Simulation summary

With DFT (r2SCAN), we obtain for orthorhombic Cs2Fe2MnSe4 (Ibam, orthorhombic) a ΔHf of -1.0 eV atom⁻¹.

Calculations on matlockite-type BaIF (P4/nmm) with DFT (r2SCAN) yield a ΔHf of -3.2 eV atom⁻¹.